## GaVO4 (I41/amd), on the lattice of ScVO4
GW (G₀W₀@r2SCAN) results
theoretical energy band gap: 3.92 eV

## CsAg3Te2 (C2/m, #12)
DFT-HSE06 results
theoretical energy band gap: 1.07 eV